Y<sub>3</sub>Cu<sub>4</sub>Ga<sub>2</sub> (C2/m, monoclinic) / r2SCAN / mean Bader charge (Y): 1.68 e / mean Bader charge (Cu): -0.87 e / mean Bader charge (Ga): -0.78 e
BaCu2GeS4 (P3121), self-trapped electron / r2SCAN (remark: no self-trapped carrier was found) / trapping energy: 0.00 eV
RbNaMg<sub>2</sub>As<sub>2</sub> (P4mm, tetragonal) / HSE06 / computed smallest direct gap: 1.533 eV
BaBe2AsP (I4mm) / r2SCAN / energy of formation: -0.8 eV per atom
Ni2Ru4Pt3 (C2/m) / r2SCAN / mean Bader basin volume (Ni): 10.2 Å³ / mean Bader basin volume (Ru): 13.3 Å³ / mean Bader basin volume (Pt): 15.9 Å³
NiAl6Ge2 (P-62m) / r2SCAN / field gradient Vzz (Ge): 1.99 ×10²¹ V/m² / field gradient's asymmetry (Ge): 0.00 / quadrupole coupling size (Ge): 9.41 MHz / highest NQR line (Ge): 1.57 MHz
ZrVO<sub>2</sub>Cl<sub>2</sub> (Pmm2, orthorhombic) / r2SCAN+U+rVV10 / nearest neighbours (Zr–O): 2.08 Å / nearest neighbours (V–O): 2.13 Å / nearest neighbours (V–Cl): 2.40 Å / nearest neighbours (Zr–Cl): 2.57 Å
AgGeSb (P6<sub>3</sub>mc, hexagonal) / LDA / energy of formation: 0.2 eV per atom